First-principles data

- Sn2Ge4SiC [Fmm2]: r2SCAN+D3(BJ) density of states N(E) averaged over approximately E_F ± 0.2 eV 0.028 states/eV per atom
- TaNi5 [C2/m], (100) facet, 15.2 Å thick film: optB88-vdW density of states N(E) averaged over approximately E_F ± 0.2 eV 0.873 states/eV per atom
- SrZn2AlSi [I4mm]: r²SCAN density of states N(E) averaged over approximately E_F ± 0.2 eV 0.220 states/eV per atom
- RuPd2Pt6 [Immm]: GAM (remark: doubtful: the run may have ended in a false, metastable or unconverged electronic or spin state) density of states N(E) averaged over approximately E_F ± 0.2 eV 2.056 states/eV per atom, largest single-site spin moment (m_max) 0.000 μ_B
- VCo3Al2 [P4/mmm], +1.2% uniaxial deformation along [001]: r²SCAN density of states N(E) averaged over approximately E_F ± 0.2 eV 0.554 states/eV per atom, spin polarization near E_F 74.85 %, largest single-site spin moment (m_max) 1.066 μ_B, energy relative to the unstrained structure 0.579 meV per atom, applied uniaxial stress (σ > 0 for tension) 1.558 GPa
- 1T-NbSe2: r2SCAN+D3(BJ) density of states N(E) averaged over approximately E_F ± 0.2 eV 0.599 states/eV per atom, Fermi-surface average of v_F 4.552 10⁵ m/s
- MgScZr2 [Pmm2], (110) facet, 5.1 Å thick film: TM density of states N(E) averaged over approximately E_F ± 0.2 eV 1.256 states/eV per atom
- MgLa2Y [I-4m2], (100) facet, 4.9 Å thick film: r²SCAN density of states N(E) averaged over approximately E_F ± 0.2 eV 1.441 states/eV per atom